First-principles data

Task: estimate the DFT (r2SCAN) result for Li2AcPuF8 (#82).
Answer: density of states effective mass for electrons 34 m0, CB effective density of states at 300 K 5.1e+21 per cm³, separation between the lowest conduction band and the next one of the same spin 0.12 eV, opposite-spin CB edge relative to the overall CB minimum 1.62 eV, hole DOS mass m_dh 35 m0 and effective density of states at the valence band edge at 300 K 5.1e+21 per cm³